First-principles data

[r²SCAN] RbAm(CO3)2 in C2/c: electron mass (along b) = 12 m_e, electron mass (at 2° from a) = 13 m_e
[LDA] MgInSnBi(110) in P4mm, film 7.3 angstroms in thickness: density of states within about 0.2 eV of the Fermi level = 0.545 states/eV per atom